## La$_{3}$RuPt$_{2}$Sn$_{3}$ (space group P$\bar{6}$2m, no. 189)
r2SCAN results
electric field gradient (EFG) V$_{zz}$ at lanthanum nuclei: -6.50 ×10²¹ V/m²
EFG asymmetry parameter η at the La site: 0.96
absolute value of the nuclear quadrupole coupling constant of lanthanum: 32.4 MHz
highest La NQR frequency: 6.24 MHz
EFG asymmetry parameter η at the Ru site: 0.00

## NiPd$_{14}$Ag (space group Amm2, no. 38)
r2SCAN results
electric field gradient (EFG) V$_{zz}$ at nickel nuclei: -1.04 ×10²¹ V/m²
EFG asymmetry parameter η at the Ni site: 0.63
absolute value of the nuclear quadrupole coupling constant of nickel: 4.08 MHz
highest Ni NQR frequency: 2.17 MHz
electric field gradient (EFG) V$_{zz}$ at silver nuclei: 2.58 ×10²¹ V/m²
EFG asymmetry parameter η at the Ag site: 0.47

## BaHf$_{2}$N$_{3}$ (space group Immm, no. 71)
r2SCAN results
electric field gradient (EFG) V$_{zz}$ at barium nuclei: 14.0 ×10²¹ V/m²
EFG asymmetry parameter η at the Ba site: 0.45
absolute value of the nuclear quadrupole coupling constant of barium: 80.1 MHz
highest Ba NQR frequency: 41.3 MHz
electric field gradient (EFG) V$_{zz}$ at hafnium nuclei: 6.42 ×10²¹ V/m²
EFG asymmetry parameter η at the Hf site: 0.17

## CsTlSiSeS2 (space group C2/m)
r2SCAN+rVV10 results
electric field gradient (EFG) V$_{zz}$ at silicon nuclei: 2.51 ×10²¹ V/m²
EFG asymmetry parameter η at the Si site: 0.97
electric field gradient (EFG) V$_{zz}$ at selenium nuclei: 23.8 ×10²¹ V/m²
EFG asymmetry parameter η at the Se site: 0.12

## Y$_{4}$Pt$_{3}$Cu (space group Pm, no. 6)
r2SCAN results
electric field gradient (EFG) V$_{zz}$ at copper nuclei: -5.13 ×10²¹ V/m²
EFG asymmetry parameter η at the Cu site: 0.70
absolute value of the nuclear quadrupole coupling constant of copper: 27.3 MHz
highest Cu NQR frequency: 14.7 MHz

## VCr$_{2}$Ir$_{5}$ (space group Immm, no. 71)
r2SCAN results
electric field gradient (EFG) V$_{zz}$ at vanadium nuclei: 0.27 ×10²¹ V/m²

## CaPd2SiAs (space group I4mm)
r2SCAN results
electric field gradient (EFG) V$_{zz}$ at arsenic nuclei: 7.82 ×10²¹ V/m²
EFG asymmetry parameter η at the As site: 0.00
absolute value of the nuclear quadrupole coupling constant of arsenic: 58.8 MHz
highest As NQR frequency: 29.4 MHz

## ScCrSi (space group Pnma, no. 62)
r2SCAN results
electric field gradient (EFG) V$_{zz}$ at scandium nuclei: -0.68 ×10²¹ V/m²
EFG asymmetry parameter η at the Sc site: 0.21
absolute value of the nuclear quadrupole coupling constant of scandium: 3.62 MHz
highest Sc NQR frequency: 0.771 MHz
electric field gradient (EFG) V$_{zz}$ at chromium nuclei: 0.75 ×10²¹ V/m²
EFG asymmetry parameter η at the Cr site: 0.54

## Gd$_{2}$TiO$_{5}$ (space group P2$_{1}$/c, no. 14)
r2SCAN results
electric field gradient (EFG) V$_{zz}$ at titanium nuclei: 7.72 ×10²¹ V/m²
EFG asymmetry parameter η at the Ti site: 0.97
absolute value of the nuclear quadrupole coupling constant of titanium: 46.1 MHz
highest Ti NQR frequency: 8.89 MHz

## Ca$_{2}$HfH$_{8}$ (space group Imm2, no. 44)
r2SCAN results
electric field gradient (EFG) V$_{zz}$ at calcium nuclei: -2.01 ×10²¹ V/m²
EFG asymmetry parameter η at the Ca site: 0.59
absolute value of the nuclear quadrupole coupling constant of calcium: 1.98 MHz
highest Ca NQR frequency: 0.409 MHz
electric field gradient (EFG) V$_{zz}$ at hafnium nuclei: 28.9 ×10²¹ V/m²
EFG asymmetry parameter η at the Hf site: 0.18

## Mn3Fe2 (space group R-3m)
r2SCAN results
electric field gradient (EFG) V$_{zz}$ at iron nuclei: 0.23 ×10²¹ V/m²
EFG asymmetry parameter η at the Fe site: 0.00

## CaIrGaSn (space group Cmc2$_{1}$, no. 36)
r2SCAN results
electric field gradient (EFG) V$_{zz}$ at calcium nuclei: -3.46 ×10²¹ V/m²
EFG asymmetry parameter η at the Ca site: 0.89
absolute value of the nuclear quadrupole coupling constant of calcium: 3.42 MHz
highest Ca NQR frequency: 0.670 MHz
electric field gradient (EFG) V$_{zz}$ at gallium nuclei: 8.98 ×10²¹ V/m²
EFG asymmetry parameter η at the Ga site: 0.10

## C12H18Cl4N2OZn (space group P-1)
r2SCAN+rVV10 results
electric field gradient (EFG) V$_{zz}$ at zinc nuclei: 1.81 ×10²¹ V/m²
EFG asymmetry parameter η at the Zn site: 0.71
absolute value of the nuclear quadrupole coupling constant of zinc: 5.34 MHz
highest Zn NQR frequency: 1.48 MHz
electric field gradient (EFG) V$_{zz}$ at oxygen nuclei: -12.7 ×10²¹ V/m²
EFG asymmetry parameter η at the O site: 0.89

## TlSbCl$_{6}$ (space group C2/c, no. 15)
r2SCAN+rVV10 results
electric field gradient (EFG) V$_{zz}$ at thallium nuclei: -1.10 ×10²¹ V/m²
EFG asymmetry parameter η at the Tl site: 0.00
electric field gradient (EFG) V$_{zz}$ at antimony nuclei: 1.25 ×10²¹ V/m²
EFG asymmetry parameter η at the Sb site: 0.13
absolute value of the nuclear quadrupole coupling constant of antimony: 16.4 MHz
highest Sb NQR frequency: 4.90 MHz

## Ca2Ag2Ge (space group C2/m)
r2SCAN results
electric field gradient (EFG) V$_{zz}$ at germanium nuclei: 4.07 ×10²¹ V/m²
EFG asymmetry parameter η at the Ge site: 1
absolute value of the nuclear quadrupole coupling constant of germanium: 19.3 MHz
highest Ge NQR frequency: 2.94 MHz

## Zr$_{5}$TiAl$_{3}$ (space group P6$_{3}$/mcm, no. 193)
r2SCAN results
electric field gradient (EFG) V$_{zz}$ at titanium nuclei: -1.14 ×10²¹ V/m²
EFG asymmetry parameter η at the Ti site: 0.01
absolute value of the nuclear quadrupole coupling constant of titanium: 6.84 MHz
highest Ti NQR frequency: 1.47 MHz
electric field gradient (EFG) V$_{zz}$ at aluminum nuclei: -1.08 ×10²¹ V/m²
EFG asymmetry parameter η at the Al site: 0.11